First-principles data

With r²SCAN+rVV10, we obtain for wurtz-kesterite Li<sub>2</sub>ZnSnS<sub>4</sub> a total magnetic moment per atom of 0.00 μ_B/atom.
Calculations on HfAu<sub>2</sub> (No. 139) with vdW-DF-cx yield a total magnetic moment per atom of 0.00 μ_B/atom.
Calculations on Cr<sub>3</sub>Si (No. 225) (-1.6% [001] uniaxial strain) with r²SCAN+SOC (remark: doubtful) yield a total magnetic moment per atom of 0.50 μ_B/atom.
Calculations on ordered Sn<sub>0.125</sub>Ge<sub>0.875</sub>Te (No. 160) with r²SCAN+rVV10 yield a total magnetic moment per atom of 0.00 μ_B/atom.